We ran r2SCAN meta-GGA on V$_3$Mn$_2$Fe (#164) (temperature: 300) and found that its share of the heat-carrying phonons' scattering that is by four-phonon collisions at 300 K by the Boltzmann equation in r2SCAN is 17.3 % and its free path beyond which half of the heat is carried at 300 K by the Boltzmann equation in r2SCAN is 78.1 nm.

When Rh4Ge3As (Pm) is calculated with r2SCAN meta-GGA, the elastic constant (C44) is 85.0 GPa, the elastic constant (C55) is 94.3 GPa, the elastic constant (C66) is 92.4 GPa, the elastic constant (C15) is -2.8 GPa, the elastic constant (C25) is 2.1 GPa and the elastic constant (C35) is -2.3 GPa.

We ran r²SCAN+rVV10 on P-3m1 TiSe2(0001) on P6422 TaSi2(0001) and found that its work of separation is 1.10 J/m², its shortest distance across is 2.58 Å and its contact potential is 1.32 eV.

We ran optB88-vdW on Cu$_2$OSe (#122) (remark: doubtful: it includes the strain energy of another functional's geometry) and found that its formation energy is -0.4 eV per atom.

We ran r²SCAN+rVV10 on Y$_8$InS$_4$ (#87) and found that its mean Bader charge (Y) is 1.14 e, its mean Bader charge (In) is -2.14 e and its mean Bader charge (S) is -1.75 e.

We ran r²SCAN+SOC on PbBi$_4$Te$_7$ (#164) (remark: The undoped crystal's own electrons and holes change the coefficient by 10 μV/K or more up to 10¹⁹ per cm³ at 300 K, up to 10²⁰ at 600 K and up to 10²⁰ at 900 K, and the second set's often at heavier doping and lower temperature too. Those values hang on the gap, and on giving electrons and holes the same relaxation time. r2SCAN usually makes a gap too narrow. HSE06 gives these bands a gap of 0.07 eV) and found that its undoped Seebeck coefficient (c, 600 K) is 259 μV/K.

When a film of Pm-3m ScRh$_3$(100) on I-4 Cu$_2$ZnSnS$_4$(100) is calculated with r²SCAN+rVV10 (remark: this method failed a lab check: work of separation), the work of separation is 2.96 J/m².

We ran r²SCAN+U on Zn$_2$CrV$_3$O$_8$ (#148) and found that its electrons per atom (filled shells, O 2p) is 5.1 and its band centre from the valence band top (filled shells, O 2p) is -4.71 eV.

We ran r²SCAN+rVV10 on Tl$_2$HgUS$_4$ (#10) and found that its nearest neighbours (U–S) is 2.42 Å, its nearest neighbours (Tl–S) is 3.08 Å and its nearest neighbours (Hg–S) is 3.63 Å.

We ran HSE06+D3 on C6H6N2O2 (Pna21) and found that its computed smallest direct gap is 3.804 eV.

When RhInSn (F-43m) is calculated with r2SCAN meta-GGA, the mean Bader basin volume (Rh) is 21.4 Å³, the mean Bader basin volume (In) is 19.4 Å³ and the mean Bader basin volume (Sn) is 22.1 Å³.

When Ni2HfSb (P63/mmc) is calculated with r2SCAN meta-GGA, the resistivity at 300 K is 47 μΩ cm.

We ran r2SCAN meta-GGA on LaCo2Al2B (P4/mmm) and found that its states at the Fermi level per eV per atom of its element (La 5d) is 0.73, its states at the Fermi level per eV per atom of its element (La 4f) is 0.054, its states at the Fermi level per eV per atom of its element (Co 3d) is 0.43, its states at the Fermi level per eV per atom of its element (Al 3p) is 0.27 and its states at the Fermi level per eV per atom of its element (B 2p) is 0.11.

When BeHgGe$_2$As$_4$ (#121) is calculated with r2SCAN meta-GGA (remark: without LO-TO splitting), the highest zone-center phonon frequency is 504 cm⁻¹.

We ran DFT (PBEsol) on Ga$_4$NP$_2$Sb (#156) (+2% axial strain in the [1-100] direction) and found that its volume is 20 Å³ per atom.

When Sc$_2$V$_3$O$_8$ (#12) is calculated with r2SCAN meta-GGA, the formation energy is -3.1 eV per atom.

We ran r²SCAN+rVV10 on Fm-3m Ir(111) on Pbcm PbO(100) (remark: this method failed a lab check: work of separation) and found that its work of separation is 1.22 J/m².

We ran r2SCAN meta-GGA on SrYIn$_4$O$_8$ (#160) and found that its permittivity at 633 nm (ε1) is 1.2 and its permittivity at 633 nm (ε2) is 1.7.

We ran HSE06 with spin-orbit coupling on GaAl$_3$Sb$_4$ (#215) and found that its excess of the least direct gap over the band gap by HSE06 with spin-orbit coupling is 0.22 eV and its narrowing of HSE06's band gap by spin-orbit coupling is 0.23 eV.

We ran rVV10 on ZrTi3S7Se (P3m1) and found that its lowest optical phonon at the zone centre (negative if imaginary) is 21.87 cm⁻¹.

When Ba4Sr6PdPt (C2/m) is calculated with WC, the density of states within about 0.4 eV of the Fermi level is 0.851 states/eV per atom and the energy of mixing from Ba2Sr3Pd and Ba2Sr3Pt in the Immm structure is -1.746 meV/atom.

When P3121 BeF2(10-11) on Fd-3m Si(110) is calculated with r²SCAN+rVV10, the work of separation is 0.802 J/m², the shortest distance across is 1.75 Å and the interface dipole is 0.148 eV.

When CaY$_2$S$_4$ (#62) is calculated with r2SCAN meta-GGA, the electron mass (along b) is 0.30 m_e, the electron mass (along a) is 0.61 m_e and the electron mass (along c) is 1.3 m_e.

When orthorhombic Cu2HgSnTe2Se2 (Fmm2, orthorhombic) is calculated with r²SCAN+rVV10, the interband ε2 (3 eV) is 7.4 and the interband ε2 (5 eV) is 9.2.

We ran r2SCAN meta-GGA on Y4Pd2Ag (R-3m) and found that its colour CIELAB (L*) is 73, its colour CIELAB (a*) is 4, its colour CIELAB (b*) is 13 and its colour CIELAB (C*) is 14.

We ran r2SCAN meta-GGA on Ba2Ga3Al5 (P-4m2) and found that its electrons per atom (filled shells, Al 3p) is 2.3 and its band centre from the Fermi level (filled shells, Al 3p) is -3.10 eV.

We ran HSE06 hybrid DFT on KRuPb$_2$O$_6$ (010) (#14) (6.3 Å thin film) and found that its net magnetic moment is 0.1 μB per atom.

We ran r²SCAN+rVV10 on a film of Fm-3m Pd(111) on P-3m1 La$_2$O$_2$Se(0001) and found that its shortest distance across is 2.12 Å and its interface dipole is 1.75 eV.

We ran PET-MAD-S 1.6 (machine-learned potential) on Be2SnGeP2As2 (C2) and found that its bulk modulus is 72 GPa.

When Nb$_2$InC (#160) is calculated with r2SCAN meta-GGA, the unscreened plasma energy of free electrons is 4.31 eV, the least unscreened plasma energy over polarisations is 2.47 eV, the lowest plasmon is 17.73 eV, the sunlight absorbed by an opaque piece is 47 %, the daylight through a 10 nm film is 24 % and the width of hyperbolic range is 0.01 eV.

We ran r2SCAN meta-GGA on Mg$_6$Pd$_2$Bi (#71) and found that its unscreened plasma energy of free electrons is 3.99 eV, its least unscreened plasma energy over polarisations is 3.76 eV, its lowest plasmon is 10.82 eV, its plasmonic quality −ε1/ε2 at 633 nm is 0.78, its sunlight absorbed by an opaque piece is 28 % and its daylight through a 10 nm film is 26 %.

When amorphous (In$_2$O$_3$)$_{0.613}$(SiO$_2$)$_{0.387}$ is calculated with r2SCAN meta-GGA (remark: a learned potential made the glass), the static dielectric constant is 13.261.